Calculated properties

Within MACE-MPA-0 (machine-learned potential), AlBaNiPd [R3m] is found to have an arithmetic mean of the Voigt and Reuss shear moduli of 24.77 GPa, a Young's modulus (Voigt–Reuss–Hill average) of 63.49 GPa, a C11 of 107.7 GPa, a C12 of 44.22 GPa, a C13 of 16.56 GPa and a C33 of 79.15 GPa. Cu8SF6 [R-3] was studied in PET-MAD-S 1.6 (machine-learned potential), where its arithmetic mean of the Voigt and Reuss shear moduli equals 17.71 GPa, its Young's modulus (Voigt–Reuss–Hill average) equals 48.71 GPa, its C11 equals 81.19 GPa, its C12 equals 47.83 GPa, its C13 equals 62.67 GPa and its C33 equals 84.46 GPa. Nb10Sn7 [P-31m] (on the lattice of Nb10Pb7) was studied in PET-OMat-S (machine-learned potential), where its arithmetic mean of the Voigt and Reuss shear moduli equals 36.58 GPa, its Young's modulus (Voigt–Reuss–Hill average) equals 94.64 GPa, its C11 equals 152.8 GPa, its C12 equals 76.05 GPa, its C13 equals 54.35 GPa and its C33 equals 74.81 GPa. AlIn$_2$NP$_2$ [I$\bar{4}$m2] was studied in DFT (PBEsol), where its arithmetic mean of the Voigt and Reuss shear moduli equals 40.10 GPa, its Young's modulus (Voigt–Reuss–Hill average) equals 104.8 GPa, its C11 equals 157.1 GPa, its C12 equals 43.37 GPa, its C13 equals 72.37 GPa and its C33 equals 121.2 GPa.